{"formula": "orthorhombic Yb(SeO3)Cl", "sg": "Pnma, No. 62", "case": "evaluated at temperature T = 300 K", "xc": "r²SCAN", "3rd-order/2nd-order force ratio in percent for thermal displacements with classical statistics": 16, "percent 4-phonon contribution to τ⁻¹ of heat-carrying phonons": 32, "percentage of κ_lat carried by phonon coherences": 17}
{"formula": "orthorhombic zirconium manganese phosphide (ZrMnP)", "sg": "Pnma, No. 62", "xc": "r²SCAN", "maximum phonon frequency [1/cm]": 391, "mean phonon frequency [1/cm]": 241, "first-moment Debye temperature [K]": 463, "widest phononic band gap [1/cm]": 36, "zero-point energy [meV atom⁻¹]": 44.9, "constant-volume specific heat capacity at 298 K [J g⁻¹ K⁻¹]": 0.374}
{"formula": "hexagonal sodium beryllium antimonide (NaBeSb)", "sg": "P63/mmc, No. 194", "case": "p-type carriers", "xc": "r2SCAN with spin–orbit coupling", "remark": "The undoped crystal's own electrons and holes change the coefficient by 10 μV/K or more up to 10¹⁸ per cm³ at 900 K, and the second set's often at heavier doping and lower temperature too. Those values hang on the gap, and on giving electrons and holes the same relaxation time. r2SCAN usually makes a gap too narrow. HSE06 gives these bands a gap of 1.27 eV", "600 K Seebeck coefficient when doped to 1e+18 carriers per cubic centimeter [μV/K]": 520, "600 K Seebeck coefficient when doped to 1e+19 carriers per cubic centimeter [μV/K]": 324, "600 K Seebeck coefficient when doped to 1e+20 carriers per cubic centimeter [μV/K]": 151, "600 K Seebeck coefficient when doped to 1e+21 carriers per cubic centimeter [μV/K]": 58}
{"formula": "orthorhombic francium rubidium bromide (FrRb4Br5)", "sg": "Immm, No. 71", "xc": "HSE", "calculated electronic band gap [eV]": 5.26}
{"formula": "MgTiZn6", "sg": "P4/mmm", "xc": "PET-OMat-S (machine-learned potential)", "frequency of the lowest Γ-point optical mode (negative values denote imaginary frequencies) [1/cm]": 87.96}
{"formula": "orthorhombic As2S3", "sg": "Pnma, No. 62", "xc": "HSE06+D3", "calculated smallest direct band-gap energy Eg,dir [eV]": 1.88, "crystal density [g cm⁻³]": 4.02, "observed": "As2S3 (monoclinic, P21/c): density = 3.43 g/cm³; As2S3 (phase not stated): smallest direct gap = 2.8 eV (single crystal, absorption)"}
{"formula": "Hg5In4Cl4", "sg": "C2/m", "xc": "r2SCAN+rVV10", "N(EF) including spin-orbit coupling [per eV per atom]": 0.17}
{"formula": "triclinic Mg2B2O5", "case": "evaluated at temperature T = 600 K", "xc": "r²SCAN", "lattice thermal conductivity κL in the a direction [W/(m K)]": 5.9, "b-axis lattice thermal conductivity [W/(m K)]": 5.4, "LTC along the c-axis [W/(m K)]": 5.2}